Cs2PbBr3Cl (Immm); r2SCAN+rVV10; energy above hull: 27 meV/atom; cohesive energy: 3.20 eV/atom; density: 4.22 g/cm³; formation energy with spin-orbit coupling: -1.669 eV/atom
AcCoSeO6 (P312); r2SCAN+U; energy above hull: 46 meV/atom; density: 6.74 g/cm³; formation energy with spin-orbit coupling: -1.848 eV/atom
Ba2CoTeO6 (Fm-3m); r2SCAN+U; energy above hull: 0.0 meV/atom; density: 6.82 g/cm³; formation energy with spin-orbit coupling: -2.215 eV/atom
C16H13Cl3N2O3S (P-1); r2SCAN+rVV10; energy above hull: 282 meV/atom; cohesive energy: 4.92 eV/atom; density: 1.68 g/cm³
Na3Ca3GaP4 (P6_3mc); r2SCAN; energy above hull: 0.0 meV/atom; cohesive energy: 3.32 eV/atom; density: 2.50 g/cm³; vs expt.: Na3Ca3GaP4 (phase not stated): density = 2.48 g/cm³ (200 K, hexagonal, X-ray density)
CeRh2O5 (Pnma); r2SCAN; energy above hull: 0.0 meV/atom; cohesive energy: 5.59 eV/atom; density: 7.78 g/cm³
Cs3U2O6(PO4) (C2/c); r2SCAN; energy above hull: 0.0 meV/atom; cohesive energy: 5.70 eV/atom; density: 5.59 g/cm³; formation energy with spin-orbit coupling: -2.924 eV/atom
CuC5NH3I4 (P-1); r2SCAN+rVV10; energy above hull: 282 meV/atom; cohesive energy: 4.23 eV/atom; density: 3.94 g/cm³; formation energy with spin-orbit coupling: 0.084 eV/atom